DFT results

BaTa2As2O11 [R-3m] by SevenNet-l3i5 (machine-learned potential) -> lowest optical phonon at the zone centre (negative if imaginary) -64.29 cm⁻¹
glassy La2O3-Ta2O5 (molar ratio 70:30) by r2SCAN+rVV10 (remark: a learned potential made the glass; this method failed its lab check; its conductivities tend to be low) -> Allen-Feldman thermal conductivity (600 K) 0.803 W/(m K)
LaMgPt4Ga2 [R-3m] by DFT (r2SCAN) -> states at the Fermi level 0.36 per eV per atom
Y3CuO [Cmcm], V(Cu) (q = 0) defect, 30-atom host supercell by DFT (r2SCAN) -> density of states within about 0.4 eV of the Fermi level 0.777 states/eV per atom
HfTiGe2O8 [P2] by hybrid DFT (HSE06) -> calculated widest gap near the Fermi level 4.386 eV, calculated gap between filled and empty levels 4.386 eV
CdS [R3m], (0001) in-plane biaxial strain of +2.25%, no out-of-plane cell relaxation by Stillinger-Weber (force field) -> lowest optical phonon at the zone centre (negative if imaginary) 53.04 cm⁻¹
CuRh2Se4 [C2/m] by DFT (r2SCAN) -> plasma frequency 3.06 eV, rms Fermi velocity 3.61 ×10⁵ m/s, resistivity times mean free path 21.4 ×10⁻¹⁶ Ω m², lowest plasma frequency 2.54 eV, highest plasma frequency 3.47 eV, resistivity times mean free path along best axis 16.9 ×10⁻¹⁶ Ω m²
C2H12F6N2O6P2U2 [P-1], (-111) face, top layer H, then HF by r2SCAN+rVV10 -> outer atoms move out from slab middle (H) 0.01 Å
HfZrO4 [Pc], nearest-neighbor La(Zr)–Sr(Hf) pair, ordered alloy phase by hybrid DFT (HSE06) (remark: the host may rearrange around La_Zr–Sr_Hf(+2); another spin is within 0.1 eV) -> net spin moment (charge +2) 3 μB
BaFe2O6 [P-31m] by PBEsol+DMFT (remark: not the ground state) -> largest lasting moment of a d shell in the paramagnet 2.802 μB, largest instantaneous moment of a d shell 3.075 μB
K3PaGe2Se6 [C2/m] by hybrid DFT (HSE06) -> calculated band gap 2.1 eV
Ni5Pd3 [P4/mmm] by DFT (r2SCAN) (remark: the magnetic order is undecided) -> largest atomic moment 0.89 μB, magnetisation 0.53 T, size of the spin polarisation at Fermi level 69 %, lead of parallel spins over the best other order 2 meV per magnetic atom